ordered W0.875Mo0.125 (R-3m), point defect Be_i by DFT-r2SCAN -> binding energy (BE) of one additional Be atom -4.22 eV, volume occupied by a single inserted Be atom 10.9 Å³, Δμ_tot of the cell upon incorporation of a single Be atom 0.00 Bohr magnetons